First-principles data

We ran r²SCAN+rVV10 on the orthorhombic Ca3VN3 (100)/monoclinic BiVO4 (010) interface and found that its work of separation is 1.42 J/m², its shortest distance across is 2.25 Å and its interface dipole is -2.85 eV.

When the L12 NbRh3 (110)/InSe (0001) [P63/mmc] interface is calculated with r²SCAN+rVV10 (remark: this method failed a lab check: work of separation), the work of separation is 1.97 J/m².